According to vdW-DF2, CrO8RbTe2 in P-3 (remark: doubtful: it relaxed to a cell whose proportions differ from the given one's by over 8%) has a formation energy of -1.38 eV per atom.